Calculated properties

With HSE06 + spin-orbit coupling, we obtain for holes in CdSiAsP (Cc) a Seebeck coefficient at 300 K (doping 1e+18 per cm³) of 373 μV/K, a Seebeck coefficient at 300 K (doping 1e+19 per cm³) of 198 μV/K, a Seebeck coefficient at 300 K (doping 1e+20 per cm³) of 101 μV/K and a Seebeck coefficient at 300 K (doping 1e+21 per cm³) of 73 μV/K.
Calculations on electrons in Li2B2Se5 (C2/c) with r2SCAN + spin-orbit coupling yield a Seebeck coefficient at 300 K (doping 1e+18 per cm³) of -488 μV/K, a Seebeck coefficient at 300 K (doping 1e+19 per cm³) of -292 μV/K and a Seebeck coefficient at 300 K (doping 1e+20 per cm³) of -118 μV/K.
With r2SCAN + spin-orbit coupling, we obtain for electrons in Ca2HfSnO6 (P21/c) a Seebeck coefficient at 300 K (doping 1e+18 per cm³) of -490 μV/K, a Seebeck coefficient at 300 K (doping 1e+19 per cm³) of -299 μV/K, a Seebeck coefficient at 300 K (doping 1e+20 per cm³) of -145 μV/K and a Seebeck coefficient at 300 K (doping 1e+21 per cm³) of -50 μV/K.
Calculations on electrons in ZnCl2 (I-42d) with HSE06 + spin-orbit coupling yield a Seebeck coefficient at 300 K (doping 1e+18 per cm³) of -383 μV/K, a Seebeck coefficient at 300 K (doping 1e+19 per cm³) of -194 μV/K and a Seebeck coefficient at 300 K (doping 1e+20 per cm³) of -59 μV/K.
With HSE06 + spin-orbit coupling, we obtain for p-type conduction in tetragonal Sr3Ag2Sc2O5S2 (I4/mmm) a Seebeck coefficient at 300 K (doping 1e+18 per cm³) of 616 μV/K, a Seebeck coefficient at 300 K (doping 1e+19 per cm³) of 418 μV/K, a Seebeck coefficient at 300 K (doping 1e+20 per cm³) of 221 μV/K and a Seebeck coefficient at 300 K (doping 1e+21 per cm³) of 49 μV/K.
Calculations on p-type conduction in monoclinic BaPd(SO4)2 (C2/m) with HSE06 + spin-orbit coupling (remark: The holes are so heavy that they may hop rather than move in bands, which the calculation assumes) yield a Seebeck coefficient at 300 K (doping 1e+18 per cm³) of 761 μV/K, a Seebeck coefficient at 300 K (doping 1e+19 per cm³) of 562 μV/K, a Seebeck coefficient at 300 K (doping 1e+20 per cm³) of 363 μV/K and a Seebeck coefficient at 300 K (doping 1e+21 per cm³) of 158 μV/K.
With r2SCAN + spin-orbit coupling, we obtain for electrons in SrLa4Al4TiO15 (Cmmm) a Seebeck coefficient at 300 K (doping 1e+18 per cm³) of -678 μV/K, a Seebeck coefficient at 300 K (doping 1e+19 per cm³) of -480 μV/K, a Seebeck coefficient at 300 K (doping 1e+20 per cm³) of -283 μV/K and a Seebeck coefficient at 300 K (doping 1e+21 per cm³) of -98 μV/K.
Calculations on electron transport in fluorite-type radium fluoride with r2SCAN + spin-orbit coupling yield a Seebeck coefficient at 300 K (doping 1e+18 per cm³) of -386 μV/K, a Seebeck coefficient at 300 K (doping 1e+19 per cm³) of -197 μV/K and a Seebeck coefficient at 300 K (doping 1e+20 per cm³) of -60 μV/K.
With r2SCAN + spin-orbit coupling, we obtain for electron transport in rhombohedral AgCSO3F3 (silver trifluoromethanesulfonate) (R-3) a Seebeck coefficient at 300 K (doping 1e+18 per cm³) of -545 μV/K, a Seebeck coefficient at 300 K (doping 1e+19 per cm³) of -347 μV/K, a Seebeck coefficient at 300 K (doping 1e+20 per cm³) of -152 μV/K and a Seebeck coefficient at 300 K (doping 1e+21 per cm³) of -24 μV/K.
With HSE06 + spin-orbit coupling, we obtain for electron transport in CsCl-type thallium(I) iodide a Seebeck coefficient at 300 K (doping 1e+18 per cm³) of -322 μV/K, a Seebeck coefficient at 300 K (doping 1e+19 per cm³) of -142 μV/K and a Seebeck coefficient at 300 K (doping 1e+20 per cm³) of -39 μV/K.
With HSE06 + spin-orbit coupling, we obtain for p-type conduction in barium tetragermanate-type BaSi4O9 (P321) a Seebeck coefficient at 300 K (doping 1e+18 per cm³) of 649 μV/K, a Seebeck coefficient at 300 K (doping 1e+19 per cm³) of 451 μV/K, a Seebeck coefficient at 300 K (doping 1e+20 per cm³) of 258 μV/K and a Seebeck coefficient at 300 K (doping 1e+21 per cm³) of 95 μV/K.
Calculations on electron transport in cubic Ba2MgUO6 (Fm-3m) with r2SCAN + spin-orbit coupling (remark: The undoped crystal's own electrons and holes change the coefficient by 10 μV/K or more up to 10¹⁸ per cm³ at 900 K, and the second set's often at heavier doping and lower temperature too. Those values hang on the gap, and on giving electrons and holes the same relaxation time. r2SCAN usually makes a gap too narrow. HSE06 gives these bands a gap of 3.63 eV; The electrons are so heavy that they may hop rather than move in bands, which the calculation assumes) yield a Seebeck coefficient at 300 K (doping 1e+18 per cm³) of -819 μV/K, a Seebeck coefficient at 300 K (doping 1e+19 per cm³) of -620 μV/K and a Seebeck coefficient at 300 K (doping 1e+20 per cm³) of -421 μV/K.
Calculations on p-type conduction in rhombohedral BaTiF6 (barium hexafluorotitanate) (R-3m) with r2SCAN + spin-orbit coupling yield a Seebeck coefficient at 300 K (doping 1e+18 per cm³) of 669 μV/K, a Seebeck coefficient at 300 K (doping 1e+19 per cm³) of 471 μV/K, a Seebeck coefficient at 300 K (doping 1e+20 per cm³) of 276 μV/K and a Seebeck coefficient at 300 K (doping 1e+21 per cm³) of 108 μV/K.
Calculations on electron transport in rhombohedral NaZn4As3 (R-3m) with r2SCAN + spin-orbit coupling (remark: The undoped crystal's own electrons and holes change the coefficient by 10 μV/K or more up to 10¹⁹ per cm³ at 600 K and up to 10¹⁹ at 900 K, and the second set's often at heavier doping and lower temperature too. Those values hang on the gap, and on giving electrons and holes the same relaxation time. r2SCAN usually makes a gap too narrow. HSE06 gives these bands a gap of 0.66 eV) yield a Seebeck coefficient at 300 K (doping 1e+18 per cm³) of -525 μV/K, a Seebeck coefficient at 300 K (doping 1e+19 per cm³) of -330 μV/K, a Seebeck coefficient at 300 K (doping 1e+20 per cm³) of -144 μV/K and a Seebeck coefficient at 300 K (doping 1e+21 per cm³) of -33 μV/K.
With r2SCAN + spin-orbit coupling, we obtain for electron transport in B2 IrGa (remark: The undoped crystal's own electrons and holes change the coefficient by 10 μV/K or more up to 10²¹ per cm³ at 300 K, up to 10²¹ at 600 K and up to 10²¹ at 900 K, and the second set's often at heavier doping and lower temperature too. Those values hang on the overlap, and on giving electrons and holes the same relaxation time) a Seebeck coefficient at 300 K (doping 1e+18 per cm³) of 0 μV/K, a Seebeck coefficient at 300 K (doping 1e+19 per cm³) of 0 μV/K, a Seebeck coefficient at 300 K (doping 1e+20 per cm³) of 0 μV/K and a Seebeck coefficient at 300 K (doping 1e+21 per cm³) of -2 μV/K.
With HSE06 + spin-orbit coupling, we obtain for p-type conduction in monoclinic LiCaMgSiN3 (C2/m) a Seebeck coefficient at 300 K (doping 1e+18 per cm³) of 547 μV/K, a Seebeck coefficient at 300 K (doping 1e+19 per cm³) of 350 μV/K, a Seebeck coefficient at 300 K (doping 1e+20 per cm³) of 167 μV/K and a Seebeck coefficient at 300 K (doping 1e+21 per cm³) of 53 μV/K.